Calculated properties

## Na3Ga3VO8 (C2/m)
r2SCAN+U results
energy above the hull (EAH): 56 meV atom⁻¹
volumetric mass density: 4.65 g/cc

## ZnTl2Se4 (I-42m)
LC-ωPBE results
calculated band gap: 4.9 eV

## ordered GeSe0.25S0.75 (P-1), F incorporated on the S sublattice, site 2i at 0.3 0.81 0.85, in the growth that favours it most
r2SCAN+rVV10 with HSE06 band edges results
E_form (EF at midgap): 1.31 eV

## vertical CaFI/TiNBr heterostructure of monolayers
r2SCAN+rVV10 with HSE06 band edges results
Ec(CaFI) - Ec(TiNBr): 3.59 eV

## KAgC2 (P42/mmc)
HSE06 results
calculated band gap: 3.6 eV

## Sn3As2SeS5 (P1), +1% biaxial strain in the (010) plane
SOGGA results
softest optical mode frequency at q = 0 (negative if unstable): 33.75 cm^-1

## La5GaSn2 (I4/mcm)
r2SCAN results
magnetic moment at the Ga site: -0.05 μB
magnetic moment at the Sn site: -0.05 μB

## VP2O7 (Fdd2), at 600 K
r2SCAN+U results
phonon frequency below which 50% of the heat is carried for a grain size of 100 nm: 111 cm^-1
phonon frequency below which 90% of the heat is carried for a grain size of 100 nm: 740 cm^-1